Computed values

CdZnO2 (P3m1) was studied in HISS, where its computed energy gap equals 1.61 eV.